{"formula": "B1 O3 Y1", "sg": "P2_12_12_1, No. 19", "xc": "HSE06+D3", "cell volume [Å³]": 229.6, "number of atoms in the cell": 20}
{"formula": "Cu9 Eu1 Sn4", "sg": "I4/mcm, No. 140", "xc": "r²SCAN", "cell volume [Å³]": 912.2, "number of formula units Z": 4}
{"formula": "Ca4 S4 Se1 Sr2 Te1", "sg": "C2, No. 5", "xc": "PET-MAD-S 1.6 (machine-learned potential)", "cell volume [Å³]": 638.8, "number of formula units Z": 2}
{"formula": "Ba2 Ca2 Cl4 F1 H7 Sr2", "sg": "Pmm2, No. 25", "xc": "r²SCAN", "cell volume (18 atoms) [Å³]": 338.4}
{"formula": "B2 Na3 Pt7", "sg": "R-3m, No. 166", "xc": "r²SCAN", "cell volume (hexagonal axes) [Å³]": 575.3, "number of formula units Z": 3}
{"formula": "CaCeV2O8", "sg": "I-4m2", "xc": "HSE06", "cell volume (24 atoms) [Å³]": 325.7, "volume per atom [Å³]": 13.57}
{"formula": "Fe3 Pd13", "sg": "P4/mmm, No. 123", "xc": "r²SCAN", "cell volume [Å³]": 232.5, "number of atoms in the cell": 16, "volume per atom [Å³]": 14.53}
{"formula": "Al1 Cu8 Ga7 O16", "sg": "P1, No. 1", "xc": "r²SCAN", "cell volume [Å³]": 375.4, "number of formula units Z": 1}
{"formula": "Cs2 Mn1 S2", "sg": "Ibam, No. 72", "xc": "PET-OMat-S (machine-learned potential)", "cell volume [Å³]": 680.6, "number of formula units Z": 4}
{"formula": "Ag2 P1 Se1", "sg": "R-3m, No. 166", "xc": "GGA-PBE", "cell volume (hexagonal axes) [Å³]": 232.2, "number of atoms in the cell": 12}
{"formula": "Bi2 Eu1 Na3 S6", "sg": "C2/m, No. 12", "xc": "r²SCAN", "cell volume [Å³]": 572.9, "number of atoms in the cell": 24}
{"formula": "Cu4 Pd5", "sg": "I4/mmm, No. 139", "xc": "PET-MAD-S 1.6 (machine-learned potential)", "cell volume (Z = 2) [Å³]": 243.1, "volume per atom [Å³]": 13.50}
{"formula": "Ti3VSi2", "sg": "Cmmm", "xc": "GGA-PBEsol", "cell volume (Z = 2) [Å³]": 171.4}
{"formula": "Cu3 Ni1 Ru3", "sg": "Fmm2, No. 42", "xc": "r²SCAN", "cell volume [Å³]": 346.0, "number of atoms in the cell": 28}
{"formula": "Au4 La2 Li1 Mg1 Zn4", "sg": "C2/m, No. 12", "xc": "HSE06", "cell volume [Å³]": 488.9, "number of formula units Z": 2}
{"formula": "PrMgNi4H4", "sg": "Pmn21", "xc": "r²SCAN", "cell volume [Å³]": 203.0, "number of formula units Z": 2}